Simulation summary

| Compound | Space group | Theory | Computed band gap Eg [eV] |
|---|---|---|---|
| rhombohedral CrTiV2O6 | R3 | r2SCAN+U | 0.75 |